Computed values

formula	symmetry	functional	result
BaAuZn$_{2}$	R3m	DFT (PBEsol)	volume of the conventional unit cell (hexagonal axes, Z = 3) 293.8 Å³
Mg$_{2}$Al$_{2}$S$_{3}$Te$_{2}$	P-3m1	DFT (LDA)	unit cell volume 210.0 Å³; number of atoms in the cell 9
ZrMoTe$_{2}$S$_{2}$	P3m1	DFT (r2SCAN)	cell volume (6 atoms) 156.0 Å³; volume per atom 26.00 Å³
CsCa$_{3}$SiAs	P4/nmm	DFT (r2SCAN)	unit cell volume 405.2 Å³; number of formula units Z 2